## trigonal Al2LaGe2 (space group No. 164)
r2SCAN results
unscreened Drude plasma energy: 4.37 eV
smallest principal value of unscreened ħω_p: 1.93 eV
first (lowest) plasmon energy: 14.45 eV
onset of interband transitions: 0.34 eV
fraction of incident sunlight absorbed by an opaque specimen: 52 %
daylight transmittance of a 10 nm film: 26 %

## monoclinic OsTl2K2O6 (space group No. 12)
r2SCAN shifted to the HSE06 gap results
calculated absorption edge offset above E_g: 0.12 eV
direct absorption onset at α = 10 μm⁻¹: 1.10 eV
theoretical maximum power conversion efficiency of a 0.5 μm thick solar cell from direct absorption: 26.4 %

## Cs3TeO4Cl (space group P-43m)
r2SCAN+rVV10 results
EFG tensor eigenvalue V_zz for O: 14.6 ×10²¹ V/m²
electric field gradient asymmetry η at the oxygen nucleus: 0.00
magnitude of e²qQ/h at the O site: 9.06 MHz
highest NQR transition frequency for O: 2.72 MHz

## orthorhombic SnZrO4 (space group No. 65), external pressure of 4 GPa
HISS results
frequency of the lowest Γ-point optical mode (negative values denote imaginary frequencies): 122.4 cm⁻¹